First-principles data

compound, symmetry, case, functional, result
Pb2ZrNbO6, R3m, -, DFT (PBEsol), lowest optical phonon at the zone centre (negative if imaginary) -77.99 cm⁻¹
MgHg2WN4, I-42m, -, DFT (r2SCAN), lowest optical phonon at the zone centre (negative if imaginary) 38.81 cm⁻¹
Sr4Ag, Pm-3m, -, PET-OMat-S (machine-learned potential), lowest optical phonon at the zone centre (negative if imaginary) 38.36 cm⁻¹
NbCo4Ga, F-43m, -, hybrid DFT (HSE06), lowest optical phonon at the zone centre (negative if imaginary) -53.97 cm⁻¹
InBi, P4/nmm, -, PET-OMat-S (machine-learned potential), lowest optical phonon at the zone centre (negative if imaginary) 31.34 cm⁻¹
Ca2CuO3, Immm, -, DFT (PBEsol), lowest optical phonon at the zone centre (negative if imaginary) 163.0 cm⁻¹
Pt5In, P-62m, -1.6% biaxial strain in the (0001) plane, DFT (r2SCAN), lowest optical phonon at the zone centre (negative if imaginary) 45.95 cm⁻¹
Ag4Hg, Immm, -, DFT (r2SCAN), lowest optical phonon at the zone centre (negative if imaginary) 43.78 cm⁻¹
Pb3SeO4I2, Amm2, -, DFT (PBEsol), lowest optical phonon at the zone centre (negative if imaginary) 29.97 cm⁻¹; mean electronic relative permittivity 7.465; long-wavelength refractive index (mean over directions) 2.732
MgPb3Sn2Te6, P3m1, -, DFT (PBEsol), lowest optical phonon at the zone centre (negative if imaginary) 29.09 cm⁻¹
TaNbWSi6, Fmm2, -, PET-MAD-S 1.6 (machine-learned potential), lowest optical phonon at the zone centre (negative if imaginary) 131.5 cm⁻¹
TaW2N3, P4/mmm, -, DFT (r2SCAN), lowest optical phonon at the zone centre (negative if imaginary) 114.2 cm⁻¹